Computed values

With DFT-LDA, we obtain for the CdO (001) surface (space group Fm$\bar{3}$m) (16.5 Å thin film) a density of states within about 0.2 eV of the Fermi level of 0.231 states/eV per atom.
With r2SCAN meta-GGA, we obtain for HfCrCo (space group Amm2) a mean Bader charge (Hf) of 1.27 e, a mean Bader charge (Cr) of -0.29 e and a mean Bader charge (Co) of -0.98 e.
Calculations on CaMgAg$_4$ (space group P6/mmm) with r2SCAN meta-GGA yield a nearest neighbours (Ag–Ag) of 2.70 Å, a nearest neighbours (Mg–Ag) of 3.06 Å and a nearest neighbours (Ca–Ag) of 3.31 Å.
Calculations on ScB$_2$C$_2$ (space group Pbam) with r2SCAN with spin–orbit coupling (remark: The undoped crystal's own electrons and holes change the coefficient by 10 μV/K or more up to 10²¹ per cm³ at 300 K, up to 10²¹ at 600 K and up to 10²¹ at 900 K, and the second set's often at heavier doping and lower temperature too. Those values, of which some even have their sign reversed, hang on the overlap, and on giving electrons and holes the same relaxation time. r2SCAN can close a real gap) yield a undoped Seebeck coefficient (300 K) of -3 μV/K, a undoped Seebeck coefficient (600 K) of -5 μV/K and a undoped Seebeck coefficient (900 K) of -7 μV/K.
With r2SCAN meta-GGA, we obtain for AmMg$_2$FeH$_8$ (space group P$\bar{3}$m1) a site moments (Am) of 6.18 μB and a site moments (Fe) of 0.11 μB.
Calculations on K(NH$_3$)$_2$S (space group C2/c) with r2SCAN+rVV10 yield a quadrupole coupling size (N) of 3.62 MHz, a highest NQR line (N) of 2.83 MHz, a field gradient Vzz (S) of 26.0 ×10²¹ V/m², a field gradient's asymmetry (S) of 0.24, a quadrupole coupling size (S) of 43.7 MHz and a highest NQR line (S) of 22.1 MHz.
Calculations on Hf$_2$NbS$_3$Te$_3$ (space group P3m1) (-2% (0001) biaxial strain) with r2SCAN+D3(BJ) yield a lattice constant a of 3.607 Å, a lattice constant c of 19.32 Å, a density of 7.086 g/cm³, a mean distance to the nearest neighbour of 2.652 Å, a shortest distance from Nb to its first shell of neighbours of 2.491 Å and a longest distance from Nb to its first shell of neighbours of 2.491 Å.
With r2SCAN+rVV10, we obtain for amorphous Ti88Al12 oxide (remark: a learned potential made the glass) a mean Born charge (Al) of 3.34 e, a mean Born charge (O) of -2.57 e and a mean Born charge (Ti) of 5.20 e.
Calculations on Co$_{12}$Ni (space group R$\bar{3}$) with r2SCAN meta-GGA yield a net magnetic moment of 1.75 μB per atom.
With r2SCAN meta-GGA, we obtain for CoRh$_2$Ir$_2$ (space group Immm) a field gradient Vzz (Co) of 2.17 ×10²¹ V/m², a quadrupole coupling size (Co) of 22.0 MHz, a highest NQR line (Co) of 4.63 MHz and a field gradient Vzz (Rh) of 1.16 ×10²¹ V/m².
With r2SCAN meta-GGA, we obtain for Co2HfGa (space group P4/mmm) a magnetisation of 0.22 T and a spin polarisation at Fermi level of 89 %. As measured, Co2HfGa (Fm-3m) has a saturation moment per atom of 0.135 μB (at 4.2 or 5 K).
With r2SCAN+rVV10, we obtain for C$_8$H$_8$Cu$_2$N$_8$ (space group P2$_1$/c) an energy above hull of 247 meV/atom, a cohesive energy of 4.82 eV/atom and a density of 2.04 g/cm³.
With r2SCAN+rVV10, we obtain for the Cu(111)/Y-ended aluminium diboride-type YB$_2$(11$\bar{2}$1) interface (remark: this method failed its lab check) a work of separation of 2.15 J/m², a work of adhesion (at most twice the metal's surface energy) of 2.15 J/m² and a contact angle of 81 degrees.
Calculations on Hf$_3$NiPd$_3$As$_4$ (space group Pm) (T = 300 K) with r2SCAN meta-GGA yield a frequency below which heat is carried (50%) of 41 cm-1 and a frequency below which heat is carried (90%) of 83 cm-1.
With r2SCAN+rVV10, we obtain for amorphous Nb78Ga15Si7 oxide (remark: a learned potential made the glass) an electronic dielectric constant of 4.17 and a static dielectric constant of 20.8.
Calculations on PtCuAsO (space group P4/nmm) with PBEsol+DMFT yield a largest lasting moment of a d shell in the paramagnet of 0.334 μB, a largest instantaneous moment of a d shell of 0.841 μB and a mass enhancement of the quasiparticles of 1.285.